Calculations on N on O's site next to S on O's site in α-quartz SiO2 (space group P3221) with HSE06 (remark: the host may rearrange around N_O–S_O(+3); N_O–S_O(+3) may not be converged; S_O(+2) may not be converged; the host may rearrange around S_O(+2)) yield an E_bind (energy released on pairing) for N_O⁺ + S_O²⁺ ⇌ (N_O–S_O)³⁺ of 1.73 eV.